First-principles data

According to HSE, Bi$_8$In$_3$IrTa$_4$O$_{27}$S [P1, #1] has a unit cell volume of 637.1 Å³ and a number of atoms in the cell of 44. At the r2SCAN+SOC level, Ag$_2$Tl [Cmcm, #63] shows a unit cell volume (12 atoms) of 243.8 Å³ and a volume per atom of 20.32 Å³. According to MACE-MPA-0 (machine-learned potential), Ba$_2$PtNi [R3m, #160] has a unit cell volume (hexagonal axes) of 447.1 Å³, a number of formula units Z of 3 and a volume per atom of 37.26 Å³. At the r2SCAN+rVV10 level, B2 YCu shows a unit cell volume of 40.98 Å³ and a number of formula units Z of 1. According to RPBE, cubic TiBr$_4$ (remark: it relaxed far from the starting structure) has a unit cell volume of 2462 Å³ and a number of formula units Z of 8. At the r2SCAN+U level, Ba$_2$NiPtO$_6$ [P-3, #147] shows a unit cell volume (30 atoms) of 431.7 Å³. At the DFT-LDA level, Cd$_6$Se$_5$Te [R3, #146] shows a unit cell volume (hexagonal axes, 36 atoms) of 1016 Å³. At the EAM (force field) level, L10 FePt [P4/mmm, #123] shows a unit cell volume (2 atoms) of 25.69 Å³. At the PET-OMAD-S (machine-learned potential) level, Mg$_4$Ag$_5$Cd [P4/mmm, #123] shows a unit cell volume of 177.2 Å³ and a number of formula units Z of 1. According to r²SCAN, Y$_6$Pd$_2$O [P2$_1$/c, #14] has a unit cell volume of 435.6 Å³, a number of atoms in the cell of 18 and a volume per atom of 24.20 Å³. At the r2SCAN+rVV10 level, TmPtOS$_2$Cl [P-3m1, #164] shows a unit cell volume (Z = 2) of 223.8 Å³ and a volume per atom of 18.65 Å³. According to GGA-PBEsol, Hf3ZrC3N [Amm2] has a unit cell volume (Z = 2) of 194.6 Å³ and a volume per atom of 12.16 Å³. According to r2SCAN+rVV10, ZnIn5N6 [P31m] has a unit cell volume (Z = 1) of 177.8 Å³. According to r²SCAN, Ho2Cu2In [P4/mbm] has a unit cell volume (Z = 2) of 205.7 Å³ and a volume per atom of 20.57 Å³. According to r²SCAN, BaCaPrBiO$_6$ [P-1, #2] has a unit cell volume of 317.8 Å³ and a number of formula units Z of 2. At the r²SCAN level, D022 TaAl$_3$ [I4/mmm, #139] shows a unit cell volume (8 atoms) of 125.1 Å³. According to optB86b-vdW, CaB3O3(OH)5·4H2O [P21/c] (remark: it relaxed far from the starting structure) has a unit cell volume of 948.9 Å³ and a number of atoms in the cell of 116. At the r²SCAN level, H8As2ClF [F-43m] shows a unit cell volume (Z = 4) of 556.6 Å³. According to SOGGA, Zr$_2$SiGeO$_8$ [I-4m2, #119] has a unit cell volume of 270.9 Å³ and a number of formula units Z of 2. According to WC, tetragonal SrTiO3 [I4/mcm] has a unit cell volume of 237.1 Å³ and a number of formula units Z of 4. At the GGA-PBEsol level, Mg$_2$Y$_3$Sc [P4/mmm, #123] shows a unit cell volume (6 atoms) of 161.5 Å³ and a volume per atom of 26.92 Å³. According to r²SCAN, WCoSn [F-43m] has a unit cell volume of 201.5 Å³ and a number of atoms in the cell of 12. At the SevenNet-0+D3(BJ) (machine-learned potential) level, Al2PAs [P3m1] shows a unit cell volume (4 atoms) of 86.04 Å³. At the AM05 level, YAlGe [Cmcm, #63] shows a unit cell volume (Z = 4) of 260.0 Å³. At the GGA-PBE level, CaCrAl$_9$ [P6$_3$/mmc, #194] shows a unit cell volume of 403.7 Å³ and a number of formula units Z of 2. According to MACE-MPA-0 (machine-learned potential), In2Al3BN6 [P3m1] has a unit cell volume (12 atoms) of 138.6 Å³. According to HSE12, BaCuSi [P-6m2] has a unit cell volume (3 atoms) of 76.44 Å³ and a volume per atom of 25.48 Å³. At the PET-OMAD-S (machine-learned potential) level, RbLiWO4 [I-4] shows a unit cell volume (Z = 2) of 259.6 Å³ and a volume per atom of 18.54 Å³. At the MS-PBEl level, Ba$_4$BiTe$_2$I [I4/mmm, #139] shows a unit cell volume (Z = 2) of 739.3 Å³. According to SevenNet-0 (machine-learned potential), Mo$_3$Sn [P6$_3$/mmc, #194] has a unit cell volume of 137.3 Å³ and a number of formula units Z of 2. At the DFT-LDA level, In2AlGaTe4 [C2] shows a unit cell volume of 476.2 Å³ and a number of atoms in the cell of 16. At the BEEF-vdW level, AlRu [P4/mmm, #123] shows a unit cell volume of 27.25 Å³ and a number of formula units Z of 1.